Simulation summary

Formula & Space group & Theory & Result \\
\hline
SrGe7N10 & Pc & r²SCAN & hole eff. mass (5° from bc-plane normal) 4.1 m_e; b-axis hole effective mass 5.8 m_e; mh* (5° from c) 18 m_e \\
potassium barium vanadium sulfide KBaVS4 & P2_1/m & r2SCAN+rVV10 & b-axis hole effective mass 0.63 m_e; effective mass of holes at 14° to the a-axis 3.0 m_e; valence-band hole effective mass at an angle of 14° to the reciprocal axis c* 17 m_e \\